## Heusler SnZrNi<sub>2</sub>
DFT-r2SCAN results
temperature coefficient of resistivity at 300 K: 0.34 % per K
ρ(77 K): 12 μΩ·cm
8 nm wire resistivity at 300 K along the best of three axes: 70 μΩ·cm
300 K current-weighted mean free path of conduction electrons: 2.8 nm
Drude scattering time τ at 300 K: 5.5 fs
electronic thermal conductivity from the Wiedemann–Franz law at 300 K: 13 W/m·K

## C<sub>3</sub>H<sub>3</sub>IO<sub>2</sub> (Cmce, No. 64)
r2SCAN+rVV10 shifted to the HSE06 gap results
a-axis refractive index at 589 nm: 1.64
index of refraction for b-polarized light (589 nm): 2.09
refractive index along the c axis at 589 nm: 2.08

## NiLaGeN (100) (P4/nmm, No. 129), film 5.7 angstroms in thickness
r2SCAN+rVV10 results
surface energy σ: 1.68 J/m²

## Co4Ni3 (I4/mmm)
MACE-MPA-0 (machine-learned potential) results
elastic modulus C<sub>44</sub>: 140.7 GPa
Poisson's ratio (Voigt–Reuss–Hill average): 0.284
isotropic aggregate V<sub>P</sub>: 6.340 km/s
speed of sound (shear waves, polycrystal): 3.480 km/s
elastic-constant Debye temperature T<sub>D</sub>: 520.4 K

## Rh<sub>4</sub>Mn<sub>3</sub>Ge (I4/mmm, No. 139)
DFT-r2SCAN results
imaginary dielectric function ε<sub>2</sub> (interband only) at 0.5 eV: 36
imaginary dielectric function ε<sub>2</sub> (interband only) at 0.75 eV: 27
imaginary dielectric function ε<sub>2</sub> (interband only) at 1 eV: 28
imaginary dielectric function ε<sub>2</sub> (interband only) at 1.25 eV: 28
imaginary dielectric function ε<sub>2</sub> (interband only) at 1.5 eV: 27
imaginary dielectric function ε<sub>2</sub> (interband only) at 2 eV: 19

## Ga<sub>3</sub>InSr (Cmcm, No. 63)
DFT-r2SCAN results
ρλ figure of merit along the worst transport axis: 54.7 ×10⁻¹⁶ Ω m²

## MgBa<sub>4</sub> (001) (I4/mmm, No. 139)
DFT-r2SCAN results
remark: on the second side of (001), next to Ba
r2SCAN NH<sub>3</sub>* dissociation barrier: 0.95 eV
E<sub>a</sub>(NH<sub>3</sub>(g) dissociative adsorption, r2SCAN): 0.42 eV
r2SCAN energy of NH<sub>3</sub> fragments coadsorbed on neighboring sites: -1.99 eV
energy of the NH<sub>3</sub> dissociation transition state with the r2SCAN functional: 0.425 eV

## perovskite CaZrS3 (Pnma), Zr vacancy
r2SCAN with HSE06 band edges results
no-phonon line energy for electron trapping by the defect in charge state +2: 1.16 eV
lattice relaxation energy for electron capture by the +2 charge state: 1.23 eV

## MnCaBaO<sub>4</sub> (I4mm, No. 107), +0.5% axial strain in the [001] direction
r2SCAN-L results
calculated band-gap energy: 0.76 eV

## CrTl<sub>2</sub>LiF<sub>6</sub> (Fm-3m, No. 225)
DFT-HSE06 results
calculated E<sub>g</sub> (direct): 4.48 eV
calculated band gap with SOC: 4.44 eV

## Cu<sub>2</sub>Cs<sub>3</sub>Br<sub>5</sub> (Pnma, No. 62)
r2SCAN+rVV10 results
incompressibility: 16 GPa

## Cu<sub>2</sub>Mg<sub>3</sub>Sr (P6/mmm, No. 191)
DFT-r2SCAN results
formation energy from the elements: -0.03 eV atom⁻¹

## AgAl2O(BO3)2 (C2)
DFT-r2SCAN results
remark: has imaginary modes
most negative phonon frequency: -125 cm^-1
high-frequency edge of the phonon DOS: 1395 cm^-1
highest zone-center longitudinal optical phonon frequency: 1370 cm^-1

## La<sub>2</sub>PSe (R-3m, No. 166)
r2SCAN+rVV10 results
normalized first moment of the occupied Se 4p projected density of states about E<sub>F</sub>: -4.10 eV

## MoNi5Pt6 (Immm)
r2SCAN + spin-orbit coupling results
orbital moment μ<sub>L</sub> of Mo for spins parallel to the a axis: -0.003 μ_B

## SnIr<sub>7</sub> (Fm-3m, No. 225), +2.4% axial strain in the [110] direction
DFT-r2SCAN results
crystallographic density D<sub>x</sub>: 20.22 g/cm3
avg. NN distance r<sub>NN</sub>: 2.753 Å
shortest Ir–neighbor distance in the first coordination shell: 2.753 Å
first-shell Ir bond distance (max.): 2.826 Å
avg. transverse strain ε<sub>T</sub>: -0.625 %

## (Al<sub>0.25</sub>Rh<sub>0.75</sub>)<sub>2</sub>O<sub>3</sub> (R-3c, No. 167), random solid solution
DFT-HSE06 results
calculated band gap with SOC: 2.89 eV

## rocksalt-derived NbMg<sub>2</sub>N<sub>3</sub> (C2/m, No. 12)
DFT-r2SCAN results
volume: 10.4 Å³/atom

## Sn<sub>5</sub>Pt<sub>3</sub>Mg (031) (Imm2, No. 44), slab: large
the study of adsorption in BEEF-vdW (on RPBE's structures) results
BEEF-vdW ensemble spread of the O* binding energy: 0.57 eV
σ(E<sub>ads</sub>) of CO from the BEEF-vdW ensemble: 0.16 eV
BEEF-vdW ensemble uncertainty in the adsorption energy difference between O and CO: 0.70 eV

## TlHBr<sub>2</sub> (I4/mcm, No. 140)
DFT (LDA) results
calculated direct band gap: 1.537 eV

## U<sub>3</sub>MnLi<sub>3</sub>S<sub>8</sub> (R-3m, No. 166)
DFT-HSE06 results
calculated E<sub>g</sub> (direct): 0.67 eV

## Sr<sub>2</sub>BaO<sub>3</sub> (P-3m1, No. 164), nitrogen-for-oxygen substitution (N<sub>O</sub>), 2d position, fractional coordinates 1/3, 2/3, 0.82
r2SCAN with HSE06 band edges results
remark: further charges may be stable
spectral width of the emission at T = 300 K (h⁺ capture, initial q = -1): 0.52 eV

## Cu<sub>2</sub>BaO<sub>2</sub> (I4<sub>1</sub>/amd, No. 141), temperature: 300, bands: hse06, carriers: holes, doping: 19
phonons at Γ and the response to a field (r2SCAN+U) results
static permittivity entered in the AMSET transport calculation: 13.8
effective polar phonon frequency in energy units: 25 meV

## TaYO<sub>4</sub> (Cmc2<sub>1</sub>, No. 36)
DFT-r2SCAN results
harmonic mean of the directional hole effective masses: 2.125 mₑ

## Zn<sub>3</sub>P<sub>2</sub>O<sub>8</sub> (P-1, No. 2)
DFT-r2SCAN results
electron effective mass for density of states calculations: 0.44 mₑ
effective DOS N<sub>c</sub> (T = 300 K): 7.3e+18 per cm³
energy difference between the first and second conduction bands: 2.86 eV
hole effective mass: 1.9 mₑ
hole DOS effective mass: 3.0 mₑ
N<sub>V</sub> (300 K): 1.3e+20 per cm³

## FeLiBr<sub>3</sub> (Ama2, No. 40)
r2SCAN+U+rVV10 results
electron effective mass m<sub>e</sub>* along the c direction: 1.9 mₑ
electron effective mass along [100]: 2.9 mₑ
b-axis electron effective mass: 9.7 mₑ

## SrRuIn4 (Cmcm)
DFT-r2SCAN results
ρλ figure of merit along the worst transport axis: 19.9 ×10⁻¹⁶ Ω m²

## Fr2RbScBr6 (Fm-3m)
r2SCAN+rVV10 results
mean Bader charge on francium atoms: 0.89 e
mean Bader charge on rubidium atoms: 0.82 e
mean Bader charge on scandium atoms: 1.94 e
mean Bader charge on bromine atoms: -0.76 e

## NiRh<sub>2</sub>YB (P2/m, No. 10), carbon-for-boron substitution (C<sub>B</sub>), substituted fraction x = 1/6
DFT-r2SCAN results
DOS within ~0.4 eV of E<sub>F</sub>: 0.287 states/eV per atom

## Ga<sub>2</sub>Hf<sub>4</sub>CN (P-3m1, No. 164)
DFT-r2SCAN results
imaginary dielectric function ε<sub>2</sub> (interband only) at 3 eV: 15
imaginary dielectric function ε<sub>2</sub> (interband only) at 5 eV: 7.6

## WVCN (P3m1, No. 156), uniaxial [11-20] strain of +1.6%, laterally clamped
DFT-r2SCAN results
avg. NN distance r<sub>NN</sub>: 2.131 Å
shortest N–neighbor distance in the first coordination shell: 2.138 Å
first-shell N bond distance (max.): 2.166 Å

## HfBaS<sub>3</sub> (Cmmm, No. 65), selenium-for-sulfur substitution (Se<sub>S</sub>) (6-fold site), substituted fraction x = 1/18
DFT-HSE06 results
calculated widest band gap in the vicinity of the Fermi level: 1.631 eV
calculated energy separation between the highest filled and lowest empty states: 1.631 eV